Calculated properties

Y3Zn2Si3 in Cmcm
functional: DFT (r2SCAN)
4d-projected electron count per Y site in the occupied bands: 2.3
barycentre of the filled part of the Y 4d band referenced to the Fermi energy: -2.12 eV
3d-projected electron count per Zn site in the occupied bands: 9.9
barycentre of the filled part of the Zn 3d band referenced to the Fermi energy: -7.82 eV
3p-projected electron count per Si site in the occupied bands: 3.3
barycentre of the filled part of the Si 3p band referenced to the Fermi energy: -2.99 eV

LaTi$_{2}$Fe$_{9}$ in R-3m, No. 166
functional: DFT (r2SCAN)
5d-projected electron count per La site in the occupied bands: 2.8
barycentre of the filled part of the La 5d band referenced to the Fermi energy: -2.64 eV
4f-projected electron count per La site in the occupied bands: 0.3
barycentre of the filled part of the La 4f band referenced to the Fermi energy: -1.64 eV
3d-projected electron count per Ti site in the occupied bands: 2.8
barycentre of the filled part of the Ti 3d band referenced to the Fermi energy: -1.85 eV

Hf$_{3}$BSe$_{3}$ in P2$_{1}$/m, No. 11
functional: DFT (r2SCAN)
5d-projected electron count per Hf site in the occupied bands: 2.8
2p-projected electron count per B site in the occupied bands: 2.7
barycentre of the filled part of the B 2p band referenced to the Fermi energy: -2.19 eV
4p-projected electron count per Se site in the occupied bands: 4.5
barycentre of the filled part of the Se 4p band referenced to the Fermi energy: -3.35 eV

C$_{10}$H$_{12}$CoN$_{6}$O$_{6}$ in C2/c, No. 15
functional: r2SCAN+rVV10
3d-projected electron count per Co site in the occupied bands: 7.2
centroid of the occupied Co 3d PDOS (E$_{VBM}$ = 0): -1.77 eV
2p-projected electron count per C site in the occupied bands: 2.2
centroid of the occupied C 2p PDOS (E$_{VBM}$ = 0): -6.32 eV
2p-projected electron count per O site in the occupied bands: 4.8
centroid of the occupied O 2p PDOS (E$_{VBM}$ = 0): -4.57 eV

barium bismuth tantalate in Cmc2$_{1}$, No. 36
functional: DFT (r2SCAN)
5p-projected electron count per Ba site in the occupied bands: 5.9
centroid of the occupied Ba 5p PDOS (E$_{VBM}$ = 0): -9.94 eV
6s-projected electron count per Bi site in the occupied bands: 1.7
centroid of the occupied Bi 6s PDOS (E$_{VBM}$ = 0): -7.89 eV
6p-projected electron count per Bi site in the occupied bands: 1.3
centroid of the occupied Bi 6p PDOS (E$_{VBM}$ = 0): -3.13 eV

Dy$_{3}$Cu$_{4}$Sn$_{4}$ in Immm, No. 71
functional: DFT (r2SCAN)
5p-projected electron count per Sn site in the occupied bands: 3.2
barycentre of the filled part of the Sn 5p band referenced to the Fermi energy: -2.78 eV

Rb$_{2}$PbCr$_{2}$O$_{8}$ in R-3m, No. 166
functional: DFT (r2SCAN)
3d-projected electron count per Cr site in the occupied bands: 3.9
centroid of the occupied Cr 3d PDOS (E$_{VBM}$ = 0): -3.60 eV
2p-projected electron count per O site in the occupied bands: 4.7
centroid of the occupied O 2p PDOS (E$_{VBM}$ = 0): -2.04 eV

HfTi$_{2}$NiPd$_{3}$As$_{4}$ in Pm, No. 6
functional: DFT (r2SCAN)
5d-projected electron count per Hf site in the occupied bands: 3.2
barycentre of the filled part of the Hf 5d band referenced to the Fermi energy: -3.31 eV
3d-projected electron count per Ti site in the occupied bands: 2.9
barycentre of the filled part of the Ti 3d band referenced to the Fermi energy: -2.24 eV
3d-projected electron count per Ni site in the occupied bands: 8.9
barycentre of the filled part of the Ni 3d band referenced to the Fermi energy: -2.09 eV

C$_{36}$H$_{26}$Cl$_{2}$N$_{2}$O$_{8}$ in P-1, No. 2
functional: r2SCAN+rVV10
2p-projected electron count per C site in the occupied bands: 2.7
centroid of the occupied C 2p PDOS (E$_{VBM}$ = 0): -5.10 eV
1s-projected electron count per H site in the occupied bands: 0.7
centroid of the occupied H 1s PDOS (E$_{VBM}$ = 0): -6.31 eV
2p-projected electron count per O site in the occupied bands: 4.7
centroid of the occupied O 2p PDOS (E$_{VBM}$ = 0): -3.50 eV

bismuth indate in C2/c, No. 15
functional: DFT (r2SCAN)
6s-projected electron count per Bi site in the occupied bands: 1.7
centroid of the occupied Bi 6s PDOS (E$_{VBM}$ = 0): -8.01 eV
6p-projected electron count per Bi site in the occupied bands: 1.4
centroid of the occupied Bi 6p PDOS (E$_{VBM}$ = 0): -2.91 eV
5s-projected electron count per In site in the occupied bands: 0.6
centroid of the occupied In 5s PDOS (E$_{VBM}$ = 0): -4.87 eV

Co$_{2}$PdPt$_{4}$Cu in P4mm, No. 99
functional: DFT (r2SCAN)
3d-projected electron count per Co site in the occupied bands: 7.6
barycentre of the filled part of the Co 3d band referenced to the Fermi energy: -2.80 eV
4d-projected electron count per Pd site in the occupied bands: 9.3
barycentre of the filled part of the Pd 4d band referenced to the Fermi energy: -2.70 eV
5d-projected electron count per Pt site in the occupied bands: 9.0
barycentre of the filled part of the Pt 5d band referenced to the Fermi energy: -3.44 eV

BaSnS$_{2}$ in Pnma, No. 62
functional: r2SCAN+rVV10
5p-projected electron count per Ba site in the occupied bands: 6.0
centroid of the occupied Ba 5p PDOS (E$_{VBM}$ = 0): -12.63 eV
5s-projected electron count per Sn site in the occupied bands: 1.8
centroid of the occupied Sn 5s PDOS (E$_{VBM}$ = 0): -5.52 eV
5p-projected electron count per Sn site in the occupied bands: 1.9
3p-projected electron count per S site in the occupied bands: 5.0

Mg4In5Ga in P-1
functional: DFT (r2SCAN)
4p-projected electron count per Ga site in the occupied bands: 2.4
barycentre of the filled part of the Ga 4p band referenced to the Fermi energy: -3.06 eV

Ti$_{4}$Nb$_{2}$Zn$_{3}$C$_{3}$ in C2/c, No. 15
functional: DFT (r2SCAN)
3d-projected electron count per Ti site in the occupied bands: 2.9
barycentre of the filled part of the Ti 3d band referenced to the Fermi energy: -2.27 eV
4d-projected electron count per Nb site in the occupied bands: 4.2
barycentre of the filled part of the Nb 4d band referenced to the Fermi energy: -2.70 eV
3d-projected electron count per Zn site in the occupied bands: 9.9
barycentre of the filled part of the Zn 3d band referenced to the Fermi energy: -6.97 eV

La$_{3}$Ru$_{3}$Zn in P2$_{1}$/m, No. 11
functional: DFT (r2SCAN)
5d-projected electron count per La site in the occupied bands: 2.2
barycentre of the filled part of the La 5d band referenced to the Fermi energy: -2.08 eV
4f-projected electron count per La site in the occupied bands: 0.2
barycentre of the filled part of the La 4f band referenced to the Fermi energy: -1.48 eV
4d-projected electron count per Ru site in the occupied bands: 7.4
barycentre of the filled part of the Ru 4d band referenced to the Fermi energy: -1.90 eV

TiZnInGa in Pmmm, No. 47
functional: DFT (r2SCAN)
5p-projected electron count per In site in the occupied bands: 2.5
barycentre of the filled part of the In 5p band referenced to the Fermi energy: -4.19 eV
4s-projected electron count per Ga site in the occupied bands: 1.2
barycentre of the filled part of the Ga 4s band referenced to the Fermi energy: -6.97 eV
4p-projected electron count per Ga site in the occupied bands: 2.6
barycentre of the filled part of the Ga 4p band referenced to the Fermi energy: -3.82 eV

BaAuZn$_{2}$ in R3m, No. 160
functional: DFT (r2SCAN)
5p-projected electron count per Ba site in the occupied bands: 6.0
barycentre of the filled part of the Ba 5p band referenced to the Fermi energy: -14.27 eV
5d-projected electron count per Au site in the occupied bands: 9.8
barycentre of the filled part of the Au 5d band referenced to the Fermi energy: -4.92 eV
3d-projected electron count per Zn site in the occupied bands: 10
barycentre of the filled part of the Zn 3d band referenced to the Fermi energy: -7.53 eV

Ni$_{4}$AlGe$_{3}$ in Cm, No. 8
functional: DFT (r2SCAN)
3d-projected electron count per Ni site in the occupied bands: 8.9
barycentre of the filled part of the Ni 3d band referenced to the Fermi energy: -2.35 eV
3p-projected electron count per Al site in the occupied bands: 2.2
barycentre of the filled part of the Al 3p band referenced to the Fermi energy: -4.31 eV
4s-projected electron count per Ge site in the occupied bands: 1.5
barycentre of the filled part of the Ge 4s band referenced to the Fermi energy: -9.23 eV

CaY4Sb5 in Immm
functional: r2SCAN+rVV10
4d-projected electron count per Y site in the occupied bands: 2.0
5s-projected electron count per Sb site in the occupied bands: 1.6
barycentre of the filled part of the Sb 5s band referenced to the Fermi energy: -8.46 eV
5p-projected electron count per Sb site in the occupied bands: 4.0
barycentre of the filled part of the Sb 5p band referenced to the Fermi energy: -1.56 eV

CuCrV$_{4}$O$_{12}$ in C2, No. 5
functional: r2SCAN+U
3d-projected electron count per Cu site in the occupied bands: 9.5
centroid of the occupied Cu 3d PDOS (E$_{VBM}$ = 0): -1.02 eV
3d-projected electron count per Cr site in the occupied bands: 4.0
centroid of the occupied Cr 3d PDOS (E$_{VBM}$ = 0): -3.78 eV
3d-projected electron count per V site in the occupied bands: 2.9
centroid of the occupied V 3d PDOS (E$_{VBM}$ = 0): -5.50 eV

BiInS$_{3}$ in Pnma, No. 62
functional: r2SCAN+rVV10
6s-projected electron count per Bi site in the occupied bands: 1.9
centroid of the occupied Bi 6s PDOS (E$_{VBM}$ = 0): -9.82 eV
6p-projected electron count per Bi site in the occupied bands: 2.2
5s-projected electron count per In site in the occupied bands: 0.9
centroid of the occupied In 5s PDOS (E$_{VBM}$ = 0): -5.75 eV
5p-projected electron count per In site in the occupied bands: 1.6

UTeO$_{6}$ in P2$_{1}$/c, No. 14
functional: DFT (r2SCAN)
6d-projected electron count per U site in the occupied bands: 1.7
centroid of the occupied U 6d PDOS (E$_{VBM}$ = 0): -3.31 eV
5f-projected electron count per U site in the occupied bands: 2.4
centroid of the occupied U 5f PDOS (E$_{VBM}$ = 0): -2.15 eV
5s-projected electron count per Te site in the occupied bands: 0.7
centroid of the occupied Te 5s PDOS (E$_{VBM}$ = 0): -9.58 eV

ZrCuZn11 in C2/m
functional: DFT (r2SCAN)
4d-projected electron count per Zr site in the occupied bands: 3.9
barycentre of the filled part of the Zr 4d band referenced to the Fermi energy: -1.93 eV
3d-projected electron count per Cu site in the occupied bands: 9.8
barycentre of the filled part of the Cu 3d band referenced to the Fermi energy: -3.67 eV
3d-projected electron count per Zn site in the occupied bands: 10
barycentre of the filled part of the Zn 3d band referenced to the Fermi energy: -7.88 eV

Nb$_{5}$FeRu$_{10}$B$_{4}$ in P4/m, No. 83
functional: DFT (r2SCAN)
4d-projected electron count per Nb site in the occupied bands: 4.0
barycentre of the filled part of the Nb 4d band referenced to the Fermi energy: -2.99 eV
3d-projected electron count per Fe site in the occupied bands: 6.4
barycentre of the filled part of the Fe 3d band referenced to the Fermi energy: -3.67 eV
4d-projected electron count per Ru site in the occupied bands: 7.2
barycentre of the filled part of the Ru 4d band referenced to the Fermi energy: -3.14 eV

TiRh$_{5}$Si in P4/mmm, No. 123
functional: DFT (r2SCAN)
3d-projected electron count per Ti site in the occupied bands: 2.7
barycentre of the filled part of the Ti 3d band referenced to the Fermi energy: -2.21 eV
4d-projected electron count per Rh site in the occupied bands: 8.3
barycentre of the filled part of the Rh 4d band referenced to the Fermi energy: -2.72 eV
3p-projected electron count per Si site in the occupied bands: 2.7
barycentre of the filled part of the Si 3p band referenced to the Fermi energy: -4.13 eV

Ba$_{2}$Ca$_{2}$Sb$_{2}$O in I4/mmm, No. 139
functional: r2SCAN+rVV10
5p-projected electron count per Ba site in the occupied bands: 6.0
centroid of the occupied Ba 5p PDOS (E$_{VBM}$ = 0): -13.29 eV
5s-projected electron count per Sb site in the occupied bands: 1.8
centroid of the occupied Sb 5s PDOS (E$_{VBM}$ = 0): -8.09 eV
5p-projected electron count per Sb site in the occupied bands: 4.9
centroid of the occupied Sb 5p PDOS (E$_{VBM}$ = 0): -1.22 eV

C$_{16}$H$_{14}$N$_{2}$O$_{4}$Zn in P-1, No. 2
functional: r2SCAN+rVV10
2p-projected electron count per N site in the occupied bands: 3.7
centroid of the occupied N 2p PDOS (E$_{VBM}$ = 0): -4.51 eV
1s-projected electron count per H site in the occupied bands: 0.7
centroid of the occupied H 1s PDOS (E$_{VBM}$ = 0): -5.62 eV
3d-projected electron count per Zn site in the occupied bands: 10
centroid of the occupied Zn 3d PDOS (E$_{VBM}$ = 0): -4.11 eV

GaSnF$_{4}$ in C2/m, No. 12
functional: DFT (r2SCAN)
5p-projected electron count per Sn site in the occupied bands: 0.8
centroid of the occupied Sn 5p PDOS (E$_{VBM}$ = 0): -3.88 eV
2p-projected electron count per F site in the occupied bands: 5.6
centroid of the occupied F 2p PDOS (E$_{VBM}$ = 0): -3.98 eV

HoScO2Se in P21/m
functional: DFT (r2SCAN)
5d-projected electron count per Ho site in the occupied bands: 1.4
centroid of the occupied Ho 5d PDOS (E$_{VBM}$ = 0): -3.63 eV
3d-projected electron count per Sc site in the occupied bands: 1.3
centroid of the occupied Sc 3d PDOS (E$_{VBM}$ = 0): -3.60 eV
2p-projected electron count per O site in the occupied bands: 4.9
centroid of the occupied O 2p PDOS (E$_{VBM}$ = 0): -3.67 eV

CoTi$_{3}$S$_{6}$ in P-31c, No. 163
functional: DFT (r2SCAN)
3d-projected electron count per Co site in the occupied bands: 7.7
barycentre of the filled part of the Co 3d band referenced to the Fermi energy: -2.12 eV
3d-projected electron count per Ti site in the occupied bands: 2.7
barycentre of the filled part of the Ti 3d band referenced to the Fermi energy: -3.51 eV
3p-projected electron count per S site in the occupied bands: 4.6
barycentre of the filled part of the S 3p band referenced to the Fermi energy: -4.02 eV

CsLaCdTe$_{3}$ in Cmcm, No. 63
functional: r2SCAN+rVV10
5p-projected electron count per Cs site in the occupied bands: 6.0
centroid of the occupied Cs 5p PDOS (E$_{VBM}$ = 0): -8.18 eV
5d-projected electron count per La site in the occupied bands: 1.9
4f-projected electron count per La site in the occupied bands: 0.2
centroid of the occupied La 4f PDOS (E$_{VBM}$ = 0): -0.77 eV
4d-projected electron count per Cd site in the occupied bands: 10

Sc11Pt4In9 in Cmmm
functional: DFT (r2SCAN)
5p-projected electron count per In site in the occupied bands: 2.5
barycentre of the filled part of the In 5p band referenced to the Fermi energy: -2.69 eV